First-principles data

When tetragonal MnAl (space group P4/mmm) (spins up-up-down) is calculated with HSEsol (remark: doubtful), the relative total energy (ferromagnetic start = 0) is 22.79 meV per Mn atom.